DFT results

According to r²SCAN+rVV10, orthorhombic GeSe has an average Bader volume per Ge atom of 19.9 Å³ and an average Bader volume per Se atom of 27.4 Å³.

At the r2SCAN meta-GGA level, LaN7Si4Sr (space group P63mc, no. 186) shows a me* of 0.45 m_0.

According to r2SCAN meta-GGA, V2W2Mo5 (space group P-1) has a plasma energy ħω_p of 6.64 eV, a root mean square (RMS) electron velocity on the Fermi surface of 7.38 ×10⁵ m/s, a product of resistivity and mean free path of 8.71 ×10⁻¹⁶ Ω m², a minimum unscreened plasma frequency of 6.31 eV, a max. plasma freq. of 7.04 eV and a resistivity × MFP along the best axis of 7.72 ×10⁻¹⁶ Ω m².

According to DFT-LDA, AgIn2Pt (space group P4/mmm, no. 123) has an electronic density of states near the Fermi level (within about 0.2 eV) of 0.284 states/eV per atom.

According to r2SCAN meta-GGA, SrAgAu2Al (space group I-4m2) has a C11 of 84.1 GPa, a C12 of 62.9 GPa, a C13 of 71.9 GPa, a C33 of 117 GPa, a C44 of 9.5 GPa and a C66 of 18.0 GPa.

According to r2SCAN meta-GGA, Mn4NbZn (space group F-43m, no. 216) has an occupation n_4d per Nb atom of 4.6, an occupied Nb 4d band center relative to the Fermi level of -2.26 eV, an occupation n_3d per Mn atom of 5.9, an occupied Mn 3d band center relative to the Fermi level of -2.39 eV, an occupation n_3d per Zn atom of 9.9 and an occupied Zn 3d band center relative to the Fermi level of -7.25 eV.

At the r2SCAN meta-GGA level, O26Si4Sr3Ta6 (space group P-62m, no. 189) shows a NLO coefficient d_powder of 0.41 pm/V, a largest nonlinear optical coefficient d with fundamental and second harmonic polarised in the same direction of 0.59 pm/V and a Miller δ of 0.019 pm/V.

According to r2SCAN meta-GGA, CoPtTi2 (space group P4/mmm, no. 123) has a worst-axis resistivity scaling figure of merit ρ0 × λ of 33.8 ×10⁻¹⁶ Ω m² and a spin polarization P of the electric current of 3 %.

According to r2SCAN meta-GGA, Am6O12V (space group R-3, no. 148) has an EFG Vzz (V) of 2.71 ×10²¹ V/m², an EFG asymmetry (V) of 0.00, a V quadrupolar coupling magnitude of 3.41 MHz and a highest-frequency V NQR line of 0.731 MHz.

At the PBEsol+U level, CrGaNbO8V (space group Cm, no. 8) shows a calculated band gap of 2.90 eV.

At the r2SCAN meta-GGA level, Ag2Mg5Ni (space group Pbam, no. 55) shows an average Bader charge of Mg of 1.46 e, an average Bader charge of Ni of -2.65 e and an average Bader charge of Ag of -2.34 e.

According to r²SCAN+rVV10, NiPSe3 (space group C2/m, no. 12) has a pressure coefficient of the highest-frequency mode of 1.9 cm-1/GPa, a Grüneisen parameter of the highest-frequency mode of 0.10, a minimum phonon Gruneisen parameter with a low-frequency cutoff of 50 cm-1 of -0.2 and a B of 28 GPa.

At the r2SCAN meta-GGA level, Ba9N2Sn3 (space group P-3m1, no. 164) shows an enthalpy of formation of -0.75 eV per atom.

According to DD-r²SCANH, Sr3Zn3BiAs2H3 (space group R3) (at 2.5 GPa) has a calculated band gap of 2.03 eV.

At the r2SCAN meta-GGA level, the Co17Hf2(02-21) surface (space group R-3m, no. 166) shows a surface energy of 2.46 J m⁻².

According to r2SCAN meta-GGA, La2Pt4In3 (space group Cmce) has an average Bader charge of La of 1.58 e, an average Bader charge of Pt of -1.17 e and an average Bader charge of In of 0.50 e.

According to r2SCAN meta-GGA, Ba4Ca3Sr (space group Pmn21, no. 31) has a DOS at the Fermi level of 0.40 per eV per atom.

At the r²SCAN+rVV10 level, Ag2MnSnTe4 (space group I-42m, no. 121) shows a calculated minimum direct energy gap of 0.32 eV and a calculated electronic band gap Eg with SOC included of 0.18 eV.

According to PET-OMat-S (machine-learned potential), Ag3AuS2 (space group R32, no. 155) has a lowest optical-branch frequency at the BZ center (negative for an imaginary mode) of 32.09 cm-1.

According to Boltzmann equation in r²SCAN+rVV10, CsInTe2 (space group C2/c, no. 15) (temperature: 300) has a mean relative phonon linewidth at 300 K (dispersion-corrected r2SCAN) of 18.6 %.

According to r2SCAN meta-GGA, Mg14MnZn (space group Amm2, no. 38) has an EFG Vzz (Mn) of 0.91 ×10²¹ V/m², an EFG asymmetry (Mn) of 0.47, a Mn quadrupolar coupling magnitude of 7.27 MHz, a highest-frequency Mn NQR line of 2.10 MHz, an EFG Vzz (Zn) of -1.32 ×10²¹ V/m² and an EFG asymmetry (Zn) of 0.38.

At the r²SCAN+rVV10 shifted to the HSE06 gap level, K2ZnSn2Se6 (space group P4/ncc) shows a calculated optical absorption onset relative to Eg of 0.21 eV, an E_onset (direct absorption, α = 10/μm) of 3.10 eV, an α at 589 nm (direct transitions only) of 0.00 per μm and a photovoltaic efficiency limit of a 0.5 μm film from direct optical transitions of 8.2 %.

According to r²SCAN+rVV10, non-crystalline Hf0.67Ti0.27Zn0.06O1.94 (remark: a learned potential made the glass) has a density d of 7.81 g/cm^3.

According to r2SCAN meta-GGA, Au7CaGa2Sn2 (space group Cmmm, no. 65) has a calculated band gap of 0.00 eV.